Simulation summary

ordered CrS1.5Se0.5 (space group No. 156) / r2SCAN+rVV10 (remark: doubtful: the gap is so narrow that the bands may be inverted) / hole mass (harmonic mean over directions): 2.125 m_e
Ba1 Hf1 O6 Pb2 (space group No. 99) / r2SCAN meta-GGA (remark: doubtful) / hole mass (harmonic mean over directions): 0.683 m_e
Ga1 P1 Se2 Te2 (space group No. 1) / mTASK (remark: doubtful) / hole mass (harmonic mean over directions): 0.719 m_e
Os1 Sb4 (space group No. 20) / DFT (PBEsol) / hole mass (harmonic mean over directions): 0.712 m_e / shear modulus (Hill average): 52.38 GPa / Young's modulus (Hill average): 132.9 GPa / Poisson's ratio (Hill average): 0.268 / longitudinal speed of sound in a polycrystal: 4.309 km/s
Ge1 Hf1 O8 Si2 (space group No. 35) / LMBJ / hole mass (harmonic mean over directions): 2.012 m_e
Ba4 Hf3 O10 (space group No. 139) / LAK (remark: doubtful) / hole mass (harmonic mean over directions): 1.487 m_e
Ag1 Cl4 K3 (space group No. 65) / DFT (PBEsol) (remark: doubtful) / hole mass (harmonic mean over directions): 4.200 m_e
Al1 O4 V1 (space group No. 227) / TASK / hole mass (harmonic mean over directions): 1.459 m_e